Computed values

According to r²SCAN+U, V2(PO4)3 [P-1] has a hole mass (at 14° from [1−10]) of 16 m_e and a hole mass (at 15° from [01−1]) of 32 m_e. At the r2SCAN level, BaCa(HPO4)2 [P21/c] shows a hole mass (along c) of 8.2 m_e, a hole mass (along b) of 9.4 m_e and a hole mass (normal to the bc plane) of 41 m_e. According to r²SCAN+rVV10, K2LiGeCl5 [Cmc2_1] has a hole mass (along c) of 1.4 m_e and a hole mass (along a) of 1.8 m_e. At the r²SCAN+rVV10 level, C16H19N2Sb [P-1] shows a hole mass (at 7° from [111]) of 5.4 m_e and a hole mass (at 4° from [01−1]) of 18 m_e. At the r2SCAN level, Na2PdC2 [P-3m1] shows a hole mass (in the ab plane) of 9.3 m_e and a hole mass (along c) of 0.30 m_e. According to r²SCAN+rVV10, CsRbSn2As2 [P3m1] has a hole mass (in the ab plane) of 1.0 m_e and a hole mass (along c) of 0.16 m_e. According to r2SCAN, K4GeO4 [P2_1/c] has a hole mass (along b) of 10 m_e and a hole mass (at 12° from [10−1]) of 48 m_e. At the r²SCAN+rVV10 level, C16H21ClNRu [P-1] shows a hole mass (at 2° from b) of 4.7 m_e. At the r2SCAN level, MgZnO2 [I-42d] shows a hole mass (in the ab plane) of 3.1 m_e and a hole mass (along c) of 2.4 m_e. At the r²SCAN+rVV10 level, C11H6Li2N6O [Ima2] shows a hole mass (along c) of 17 m_e. According to r2SCAN, BaBeNpS4 [P21/m] has a hole mass (along b) of 0.33 m_e, a hole mass (along a) of 1.3 m_e and a hole mass (normal to the ab plane) of 3.1 m_e. According to r²SCAN+rVV10, C2H6P2S6 [P2_1/c] has a hole mass (along c) of 0.66 m_e, a hole mass (along b) of 4.2 m_e and a hole mass (normal to the bc plane) of 44 m_e. According to r²SCAN+rVV10, Rb2KYCl6 [P21/c] has a hole mass (along b) of 17 m_e, a hole mass (at 2° from the normal to the ab plane) of 18 m_e and a hole mass (at 2° from a) of 35 m_e. According to r²SCAN+U, BaV3O8 [P-1] has a hole mass (at 11° from b) of 7.9 m_e, a hole mass (at 23° from the normal to the ab plane) of 13 m_e and a hole mass (at 44° from a) of 26 m_e. At the r²SCAN+U+rVV10 level, CaMn5Cl12 [C2/m] shows a hole mass (along b) of 3.2 m_e and a hole mass (along a) of 3.2 m_e. According to r2SCAN, K3OsN3 [Cmcm] has a hole mass (along b) of 3.2 m_e, a hole mass (along a) of 5.7 m_e and a hole mass (along c) of 6.3 m_e. At the r2SCAN level, LiSbTeO6 [P-31c] shows a hole mass (in the ab plane) of 9.1 m_e and a hole mass (along c) of 1.9 m_e. At the r²SCAN+rVV10 level, K2Er2HfSe6 [C2/m] shows a hole mass (along b) of 0.40 m_e, a hole mass (along a) of 0.46 m_e and a hole mass (normal to the ab plane) of 9.0 m_e. According to r²SCAN+U+rVV10, SrPb2MnCl8 [P2/m] has a hole mass (at 11° from the normal to the ab plane) of 1.4 m_e, a hole mass (at 11° from a) of 2.6 m_e and a hole mass (along b) of 4.1 m_e. At the r²SCAN+U level, SrLaMnFeO6 [Pmma] shows a hole mass (along b) of 0.53 m_e, a hole mass (along a) of 2.7 m_e and a hole mass (along c) of 4.6 m_e. At the r²SCAN+rVV10 level, NaScTe2 [R-3m] shows a hole mass (in the ab plane) of 0.29 m_e and a hole mass (along c) of 3.1 m_e. At the r2SCAN level, CsGaCr2O8 [P-3m1] shows a hole mass (in the ab plane) of 1.9 m_e. According to r²SCAN+U, FeZrF6 [P-1] has a hole mass (along [10−1]) of 11 m_e. According to r2SCAN, apatite-type Ba5V3O12Cl has a hole mass (in the ab plane) of 24 m_e and a hole mass (along c) of 8.9 m_e.